crystal	space group	theory	remark	result
Al1 F4 H1 K2	P4/mmm, tetragonal	r2SCAN	-	magnetic moment 0.00 μB per formula unit
H4 Na1 Th1	P4/mmm, tetragonal	r2SCAN	-	total magnetic moment per formula unit 0.00 μB
CaLa4Si3O13	P63	r2SCAN	-	total magnetic moment per formula unit 0.00 μB
Cu2 Eu2 Ge1 Si1	P-6m2, hexagonal	WC	another spin order may be lower	net moment per formula unit 13.11 μB
Mg1 P1 Sb1 Si1	I212121, orthorhombic	r2SCAN	-	total magnetic moment 0.00 μB per formula unit
As2 Pt1 Y6	P-62m, hexagonal	r2SCAN	-	magnetic moment per formula unit 4.5 μB
Mn1 Zn4 Zr1	F-43m, cubic	HSEsol	-	total magnetic moment 1.28 μB per formula unit
Ba1 Cu2 La1 O4	Cmmm, orthorhombic	HSE06	-	total spin moment 0.00 μB/formula unit
chromium(II) chloride	Pnnm, orthorhombic	LDA	in its own antiferromagnetic order	total magnetic moment 0.00 μB per formula unit
O9 Y2 Zr3	P1, triclinic	r2SCAN	-	magnetic moment 0.00 μB per formula unit
Co9 Cu1 Ti1 W1	R3m, rhombohedral	r2SCAN	doubtful; another spin order may be lower	magnetic moment 10.28 μB/formula unit
Ge2 La6 Rh1	P-62m, hexagonal	r2SCAN	-	total spin moment 0.70 μB per formula unit
Mn3 O8 Sn1	P63mc, hexagonal	r2SCAN	-	magnetic moment 9.0 μB per formula unit
tricalcium uranate	R-3, rhombohedral	r2SCAN	-	net moment 0.00 μB/formula unit
Ag1 Al4 Gd1 Ge2	R-3m, rhombohedral	HSE06	another spin order may be lower	total spin moment 7.12 μB/formula unit
chalcopyrite MgSnAs2	I-42d, tetragonal	rev-vdW-DF2	-	total magnetic moment 0.00 μB per formula unit